Calculated properties

crystal, space group, system, functional, remark, net spin moment [μB/atom]
TaNiRuPd, Pmmm, -, r2SCAN, -, 0.1
monoclinic Np2 Rb3 S6 Sc1, C2/m, -, r2SCAN+rVV10, -, 0.7
orthorhombic B4 Mn2 Nb1, Immm, -, r2SCAN, -, 0.7
orthorhombic Fr3 Mo1 S4, Pmmn, -, r2SCAN+rVV10, -, 0.1
triclinic C20H28Cl2CoN8O12, P-1, -, r2SCAN+rVV10, -, 0.0
anatase-type SnO2, -, -, r2SCAN, -, 0.0
cubic Fe2 In1 Re1, Fm-3m, -, WC, -, 0.5
tetragonal Cr1 Ir9 Nb2, P4/mmm, -, r2SCAN, -, 0.1
trigonal Ba1 Cl6 Li1 V1, P312, -, r2SCAN+U+rVV10, -, 0.2
SrCuCrSe3, P21/m, -, r2SCAN, -, 0.0
MnGa12, Im-3m, -, r2SCAN, -, 0.0
monoclinic Ni1 Pd4, C2/m, -, WC, doubtful, 0.4
MnAl31Bi16P16, C2, -, r2SCAN+rVV10, the magnetic order is undecided, 0.1
orthorhombic Ce2 Pd3 Si3, Pmmn, -, r2SCAN, -, 0.0
monoclinic Ni1 O3 Rb3, P2_1/c, -, r2SCAN+U, the magnetic order is undecided, 0.0
trigonal K2 Sr1 Te2, P-3m1, -, r2SCAN+rVV10, -, 0.0
tetragonal Ge1 Mn1 Sn1, I4mm, spins 90° spiral, LDA, -, 0.0
monoclinic F2 Te3 Zr2, P2_1, -, r2SCAN+rVV10, -, 0.0
orthorhombic Ba3 S5 Sn1, Pnma, -, r2SCAN, -, 0.0
cubic Co1 Hf1 Pt1 Zr1, F-43m, -, MS0, -, 0.3
orthorhombic Ca2 Co2 Mg1, Immm, on the lattice of Ca2MgRh2, LDA, -, 0.2
monoclinic Fe1 O8 P2 Sb1, P2_1/m, -, r2SCAN+U+rVV10, -, 0.0
trigonal Ba3 Hf1 Mn2 O9, P3m1, -, HSE06, -, 0.0
Ba2Ti5O9, P4/mmm, -, r2SCAN, the magnetic order is undecided, 0.0